First-principles data

crystal	space group	lab value	functional	result
HfW$_{2}$	No. 194	-	DFT (PBEsol)	elastic constant C33 369.0 GPa; elastic constant C44 78.22 GPa; Poisson's ratio (Hill average) 0.323; longitudinal speed of sound in a polycrystal 4.610 km/s; transverse speed of sound in a polycrystal 2.359 km/s; elastic Debye temperature 300.7 K
MgHfF$_{6}$	No. 148	-	DFT (PBEsol)	elastic constant C33 91.02 GPa; elastic constant C44 58.87 GPa; Poisson's ratio (Hill average) 0.235; longitudinal speed of sound in a polycrystal 5.019 km/s; transverse speed of sound in a polycrystal 2.954 km/s; elastic Debye temperature 388.5 K
CaMgSiO$_{4}$ olivine	-	-	MS2	elastic constant C33 228 GPa; elastic constant C44 62.3 GPa; elastic constant C66 50.8 GPa
211 MAX phase V$_{2}$AlC	-	-	optB86b-vdW	elastic constant C33 330 GPa; elastic constant C44 153 GPa; elastic constant C66 134 GPa
MoO$_{2}$	No. 160	-	r2SCAN+D3(BJ)	elastic constant C33 59.87 GPa; elastic constant C44 14.46 GPa; Poisson's ratio (Hill average) 0.263
CaCuP	P63/mmc	-	DFT (PBEsol)	elastic constant C33 100.5 GPa; elastic constant C44 46.29 GPa; Poisson's ratio (Hill average) 0.222; longitudinal speed of sound in a polycrystal 6.094 km/s; transverse speed of sound in a polycrystal 3.641 km/s; elastic Debye temperature 458.7 K
CaZnGa3	I-4m2	-	HSE12	elastic constant C33 143.9 GPa; elastic constant C44 47.75 GPa; Poisson's ratio (Hill average) 0.207; longitudinal speed of sound in a polycrystal 4.735 km/s; transverse speed of sound in a polycrystal 2.879 km/s; elastic Debye temperature 351.9 K
MgSc$_{2}$CSn	No. 123	-	DFT (r2SCAN)	elastic constant C33 187.1 GPa; elastic constant C44 83.46 GPa; Poisson's ratio (Hill average) 0.169; longitudinal speed of sound in a polycrystal 6.841 km/s; transverse speed of sound in a polycrystal 4.317 km/s; elastic Debye temperature 538.5 K
Sc$_{4}$PtAg$_{3}$	No. 123	-	DFT (r2SCAN)	elastic constant C33 122.9 GPa; elastic constant C44 47.02 GPa; Poisson's ratio (Hill average) 0.346; longitudinal speed of sound in a polycrystal 4.414 km/s; transverse speed of sound in a polycrystal 2.141 km/s; elastic Debye temperature 266.9 K
KI	No. 225	C44 = 3.7 GPa (rocksalt)	MS2	elastic constant C33 29.5 GPa; elastic constant C44 3.9 GPa; elastic constant C66 3.9 GPa
Ti$_{2}$SnS$_{5}$Se	No. 156	-	rVV10	elastic constant C33 41.21 GPa; elastic constant C44 9.85 GPa; Poisson's ratio (Hill average) 0.256
trigonal Mg$_{3}$Bi$_{2}$	-	-	revPBE+D3	elastic constant C33 80.9 GPa; elastic constant C44 21.2 GPa; elastic constant C66 15.4 GPa